DFT results

1. Nb2Ti2Fe3O12 (space group C2/m, #12): PBE calculated least direct gap 0.33 eV
2. Tl2Ba2Se3 (space group R-3m): HSE06 calculated least direct gap 2.47 eV
3. Hf5Zn2O11F2 (space group P1, #1): HSE06 calculated least direct gap 5.55 eV, density 9.05 g/cm³, energy above competing phases 76 meV/atom
4. β-Co2As2O7 (space group C2/m, #12): r2SCAN+U calculated least direct gap 2.94 eV
5. MnBaSbF (space group P4/nmm, #129): HSE06 calculated least direct gap 1.55 eV
6. NaInTeSe (space group I212121): HSE06 calculated least direct gap 2.22 eV
7. NbCsI6 (space group F-43m, #216): HSE06 calculated least direct gap 1.23 eV
8. Pt4Hf3Sb4 (space group P-43m, #215): r2SCAN calculated least direct gap 1.42 eV
9. ordered KGe0.5Si0.5 (space group C2/c, #15): HSE06 calculated least direct gap 1.70 eV
10. WSe2 (space group P63/mmc, #194): HSE06 calculated least direct gap 1.96 eV; vs measured: WSe2 (2H, P63/mmc): smallest direct gap 1.71 eV (77 K, A exciton transition energy, exciton binding not added)
11. HgCsCl3 (space group I4/mcm, #140): HSE06 calculated least direct gap 1.48 eV
12. ScRbSe2 (space group P63/mmc, #194): HSE06 calculated least direct gap 3.14 eV